As measured, AgInTe2 (I-42d) has a thermal conductivity of 0.8 W/(m K) (chalcopyrite, polycrystal, total thermal conductivity). Within r2SCAN+rVV10, AgInTe2 (silver indium telluride) (space group I-42d, no. 122) (temperature: 300) is found to have a c-axis κ_lat at 300 K from first-principles Boltzmann transport (r²SCAN) of 1.65 W/(m·K).

Within r2SCAN with HSE06 band edges, the point defect Mg_Sc in ScCuSrS3 (space group Cmcm, no. 63) (in the growth that favours it most) is found to have a formation energy with the Fermi level at midgap of 0.00 eV.

WMo3N2 (space group Pmm2, no. 25) (-1% uniaxial strain along [001]) was studied in DFT-PBEsol, where its volume equals 12 Å³/atom.

Ag2CaPbBr6 (space group R3) was studied in PET-OMAD-S (machine-learned potential) (remark: without LO-TO splitting), where its ω_max(Γ) equals 178 cm^-1.

TlAuCl4 (thallium tetrachloroaurate) (space group C2/c, no. 15) was studied in r2SCAN+rVV10, where its shear modulus G equals 6.1 GPa, its tensile modulus equals 16.6 GPa, its Poisson's ratio equals 0.35, its calculated density equals 5.56 g/cm^3, its bulk modulus −V(∂P/∂V) equals 19.0 GPa and its universal elastic anisotropy (A_U) equals 1.5.

Within r2SCAN with HSE06 band edges, O vacancy in GaAl3O6 (space group R-3) (site 18f at 0.0 0.31 0.13) (remark: further charges may be stable) is found to have a no-phonon line energy for hole trapping by the defect in charge state +1 of 3.60 eV, an E_rel (h⁺ capture at q = +1) of 1.54 eV, a ⟨ħω⟩ (h⁺ capture, initial q = +1) of 66 meV, a lower bound on the HR factor for hole capture at charge +1 of 23.4, a classical barrier height E_b for nonradiative h⁺ capture at q = +1 of 0.69 eV and a peak emission energy E_em for hole capture at charge +1 (if radiative) of 2.06 eV.

Within r2SCAN+rVV10, I-42d SiO2(100) on F-43m InP(110) is found to have a d_min (film–substrate) of 1.68 Å.

RuCuSrO5 (space group C2/c, no. 15) was studied in r2SCAN+U, where its product of resistivity and electron mean free path along the least favourable axis equals 58.9 ×10⁻¹⁶ Ω m² and its spin polarisation of the current equals 100 %.